compound; space group; measured; method; double refraction; index of refraction (n)
Li2Sr2SbP; P-6m2; -; r²SCAN, of the electrons alone, at long wavelengths; 0.210; 2.783
Br6 Te1 Tl2; P4/mnc; -; r²SCAN, of the electrons alone; 0.006; 2.269
O4 Se1 Si1 Y2; Pbcm; -; HSE06, of the electrons alone, at long wavelengths; 0.022; 2.139
NiSi3P4; P-43m; -; r²SCAN, of the electrons alone, at long wavelengths; 0.000; 4.108
Br1 Cl3 O3 Ta2; Cm; -; r²SCAN, of the electrons alone; 0.192; 1.986
Cl1 F6 H1 K2; P21/c; -; HSE06, of the electrons alone, at long wavelengths; 0.052; 1.394
As1 F1 O5 Th2; P-1; -; r²SCAN, of the electrons alone, at long wavelengths; 0.125; 1.912
Ca1 F3 Na1; R3c; -; r²SCAN, of the electrons alone, at long wavelengths; 0.004; 1.398
Ge2 Pb1 S3; P21/c; -; r²SCAN, of the electrons alone, at long wavelengths; 0.166; 3.195
As22 Ba13 Si6 Sn8; I-42m; -; r²SCAN, of the electrons alone, at long wavelengths; 0.163; 3.295
lead chloride; Fm-3m; PbCl2 (cotunnite, Pnma): refractive index = 2.2 (at 589 nm); r²SCAN, of the electrons alone; 0.000; 2.071
yttrium oxycarbonate; Cmcm; -; HSE06, of the electrons alone, at long wavelengths; 0.107; 1.818
Al2 Se4 Te1; I4/m; -; r²SCAN, of the electrons alone, at long wavelengths; 0.638; 2.828
NaSc(CN2)2; P2/m; -; r²SCAN, of the electrons alone; 0.790; 2.051
holmium oxybromide; P4/nmm; -; r²SCAN, of the electrons alone, at long wavelengths; 0.155; 1.974
KI2O5F; Pc; -; r²SCAN, of the electrons alone, at long wavelengths; 0.170; 1.797